DFT results

crystal, space group, theory, remark, result
Ga4TeSSe2, "P3m1, no. 156", PBE+D3, -, unit cell volume 205.0 Å³; number of formula units Z 1
Gd5Bi3, Pnma, r2SCAN+rVV10, -, volume of the unit cell (32 atoms) 959.7 Å³
Zn2SbTe, "Amm2, no. 38", MACE-MPA-0 (machine-learned potential), -, unit cell volume (Z = 2) 190.8 Å³
SnIn2S, "I-42d, no. 122", DFT (r2SCAN), -, unit cell volume (16 atoms) 496.9 Å³
Cu4Ni4Sr3, "I-43m, no. 217", DFT (r2SCAN), -, unit cell volume (Z = 2) 403.0 Å³
RuTiGa14Bi8O36, "P1, no. 1", r2SCANh, -, unit-cell volume 782.4 Å³; number of formula units Z 1
W2Ni5Fe, "I4/mmm, no. 139", DFT (PBEsol), -, conventional cell volume 184.4 Å³; number of formula units Z 2
SnNa2I4, "Cmmm, no. 65", WC, -, conventional cell volume 524.5 Å³; number of atoms in the cell 14
Y4SrSe6, "Cmcm, no. 63", r2SCAN+rVV10, -, unit cell volume 1145 Å³; number of formula units Z 4; volume per atom 26.03 Å³
GaCu2Ti, "P6_3/mmc, no. 194", DFT (r2SCAN), -, conventional cell volume 110.2 Å³; number of formula units Z 2; volume per atom 13.78 Å³
simple cubic Bi, -, PET-OMat-S (machine-learned potential), -, unit cell volume (1 atom) 35.26 Å³; volume per atom 35.26 Å³
Y2S3, "P-3m1, no. 164", DFT (PBEsol), -, cell volume V (Z = 1) 112.8 Å³; volume per atom 22.56 Å³
CoGeN2, P63/mmc, DFT (PBEsol), -, cell volume (Z = 2) 80.36 Å³
Cu4AgNi2Ru, "R-3m, no. 166", SevenNet-0 (machine-learned potential), -, "unit cell volume (hexagonal axes, Z = 3) 305.5 Å³"
Mn2Hf, "P6_3/mmc, no. 194", DFT (r2SCAN), -, unit-cell volume 190.1 Å³; number of formula units Z 4
Mn8N, "Fm-3m, no. 225", HISS, doubtful, conventional cell volume (36 atoms) 624.9 Å³; volume per atom 17.36 Å³